MgSnO3 in R3c, interstitial O / r2SCAN with HSE06 band edges / zero phonon line (electron capture at charge +1): 2.85 eV / relaxation energy (electron capture at charge +1): 1.30 eV / mean phonon energy (electron capture at charge +1): 81 meV / lower bound on the Huang Rhys factor (electron capture at charge +1): 15.9 / emission peak if radiative (electron capture at charge +1): 1.56 eV
CrRu2 in C2/m / r²SCAN / mean Bader charge (Cr): 0.74 e / mean Bader charge (Ru): -0.37 e